Computed values

| crystal | symmetry | theory | result |
|---|---|---|---|
| C<sub>8</sub>H<sub>7</sub>KS<sub>2</sub> | P2<sub>1</sub>/c, #14 | r2SCAN+rVV10 | closest C–H contact distance 1.08 Å; closest C–C contact distance 1.38 Å; closest C–S contact distance 1.69 Å; closest K–C contact distance 3.03 Å |
| Ca<sub>4</sub>LaAu<sub>5</sub> | P4/mmm, #123 | r2SCAN meta-GGA | closest Ca–Au contact distance 3.13 Å; closest La–Au contact distance 3.20 Å |
| Y<sub>3</sub>Ru<sub>2</sub>Ga<sub>3</sub> | Cmcm, #63 | r2SCAN meta-GGA | closest Ru–Ga contact distance 2.50 Å; closest Y–Ga contact distance 2.95 Å; closest Y–Ru contact distance 2.98 Å |
| ZrSnO<sub>3</sub> | R-3, #148 | r2SCAN+rVV10 | closest Zr–O contact distance 2.09 Å; closest Sn–O contact distance 2.15 Å |
| Mn5Co6As | Immm | r2SCAN meta-GGA | closest Mn–Co contact distance 2.45 Å; closest Co–As contact distance 2.46 Å |
| KFe(HSO4)(SO4)·2H2O | P1 | r2SCAN+U | closest H–O contact distance 0.97 Å; closest S–O contact distance 1.45 Å; closest Fe–O contact distance 2.09 Å; closest K–O contact distance 2.69 Å |
| EuLuAuTe<sub>3</sub> | P2<sub>1</sub>/m, #11 | r2SCAN+rVV10 | closest Au–Te contact distance 2.78 Å; closest Lu–Te contact distance 2.98 Å; closest Eu–Te contact distance 3.25 Å |
| La<sub>3</sub>Mn<sub>2</sub>N<sub>5</sub> | Immm, #71 | r2SCAN meta-GGA | closest Mn–N contact distance 1.97 Å; closest La–N contact distance 2.54 Å |
| Ba<sub>2</sub>LaAl<sub>2</sub>P<sub>4</sub> | C2/m, #12 | r2SCAN+rVV10 | closest Al–P contact distance 2.34 Å; closest La–P contact distance 2.96 Å; closest Ba–P contact distance 3.26 Å |
| Ac<sub>5</sub>Pu<sub>2</sub>S<sub>12</sub> | C2/m, #12 | r2SCAN+rVV10 | closest Pu–S contact distance 2.59 Å; closest Ac–S contact distance 2.93 Å |
| VMo5 | Cmmm | r2SCAN meta-GGA | closest Mo–Mo contact distance 2.69 Å; closest V–Mo contact distance 2.69 Å |
| Y3Rh2PtZn3 | P-62m | r2SCAN meta-GGA | closest Pt–Zn contact distance 2.64 Å; closest Rh–Zn contact distance 2.72 Å; closest Y–Rh contact distance 2.90 Å |
| Tl<sub>2</sub>Mn<sub>2</sub>Br<sub>7</sub> | P-1, #2 | r2SCAN+U+rVV10 | closest Mn–Br contact distance 2.45 Å; closest Tl–Br contact distance 2.86 Å |
| C<sub>15</sub>H<sub>11</sub>BrO<sub>2</sub>S | P-1, #2 | r2SCAN+rVV10 | closest C–H contact distance 1.08 Å; closest C–O contact distance 1.37 Å; closest C–C contact distance 1.38 Å; closest O–S contact distance 1.50 Å; closest C–Br contact distance 1.90 Å |
| Mn<sub>2</sub>AuS<sub>4</sub> | Fd-3m, #227 | r2SCAN meta-GGA | closest Au–S contact distance 2.42 Å; closest Mn–S contact distance 2.42 Å |
| ordered Sr<sub>0.75</sub>Ca<sub>0.25</sub>FeO<sub>3</sub> | P4/mmm, #123 | r2SCAN+U | closest Fe–O contact distance 1.91 Å; closest Ca–O contact distance 2.68 Å; closest Sr–O contact distance 2.70 Å |
| RbKAgF6 | Cm | r2SCAN meta-GGA | closest Ag–F contact distance 1.92 Å; closest Rb–F contact distance 2.82 Å; closest K–F contact distance 2.83 Å |
| CaLaRh<sub>2</sub>Al<sub>4</sub> | Amm2, #38 | r2SCAN meta-GGA | closest Rh–Al contact distance 2.52 Å; closest La–Rh contact distance 2.75 Å; closest Ca–Rh contact distance 2.82 Å |
| NdAuSb<sub>2</sub> | P4/nmm, #129 | r2SCAN+rVV10 | closest Au–Sb contact distance 2.84 Å; closest Sb–Sb contact distance 3.10 Å; closest Nd–Sb contact distance 3.22 Å |
| CaPd7Au4 | P-1 | r2SCAN meta-GGA | closest Pd–Au contact distance 2.80 Å; closest Pd–Pd contact distance 2.80 Å; closest Ca–Pd contact distance 2.85 Å |
| Ba<sub>2</sub>Au<sub>4</sub>InSi<sub>3</sub> | P-4m2, #115 | r2SCAN meta-GGA | closest Au–Si contact distance 2.55 Å; closest Au–In contact distance 2.76 Å; closest Ba–Au contact distance 3.46 Å |
| KIrCl<sub>2</sub>F<sub>4</sub> | P4<sub>2</sub>/mcm, #132 | r2SCAN meta-GGA | closest Ir–F contact distance 1.90 Å; closest Ir–Cl contact distance 2.28 Å; closest K–F contact distance 2.91 Å |
| SrCePd<sub>2</sub>Sb<sub>2</sub> | P-3m1, #164 | r2SCAN+rVV10 | closest Pd–Sb contact distance 2.63 Å; closest Ce–Pd contact distance 3.30 Å; closest Sr–Sb contact distance 3.45 Å |
| Pb3CdI2Cl6 | C2/m | r2SCAN+rVV10 | closest Cd–Cl contact distance 2.57 Å; closest Pb–Cl contact distance 2.90 Å; closest Pb–I contact distance 3.16 Å |
| CaPt<sub>4</sub>Sn | F-43m, #216 | r2SCAN meta-GGA | closest Pt–Pt contact distance 2.69 Å; closest Pt–Sn contact distance 3.15 Å; closest Ca–Pt contact distance 3.16 Å |
| Sc<sub>3</sub>Ni<sub>4</sub>Zn | R-3m, #166 | r2SCAN meta-GGA | closest Sc–Ni contact distance 2.56 Å; closest Ni–Zn contact distance 2.63 Å |
| EuK₂P₄O₁₂ | I-4, no. 82 | r2SCAN meta-GGA | closest P–O contact distance 1.48 Å; closest Eu–O contact distance 2.50 Å; closest K–O contact distance 2.78 Å |
| Y4ZrP5 | I4/mmm | r2SCAN meta-GGA | closest Zr–P contact distance 2.68 Å; closest Y–P contact distance 2.76 Å |
| BaCu<sub>3</sub>Ga<sub>2</sub> | C2/m, #12 | r2SCAN meta-GGA | closest Cu–Cu contact distance 2.39 Å; closest Cu–Ga contact distance 2.44 Å; closest Ba–Cu contact distance 3.15 Å |
| SrLa<sub>3</sub>Pd<sub>8</sub> | P3m1, #156 | r2SCAN meta-GGA | closest Pd–Pd contact distance 2.76 Å; closest La–Pd contact distance 3.20 Å; closest Sr–Pd contact distance 3.24 Å |
| Nb<sub>2</sub>Co<sub>2</sub>Pt | P4/mbm, #127 | r2SCAN meta-GGA | closest Nb–Co contact distance 2.44 Å; closest Co–Pt contact distance 2.70 Å |
| Cu<sub>2</sub>Fe<sub>5</sub>(PO<sub>4</sub>)<sub>6</sub> | P-1, #2 | r2SCAN+U | closest P–O contact distance 1.50 Å; closest Fe–O contact distance 1.86 Å; closest Cu–O contact distance 1.92 Å |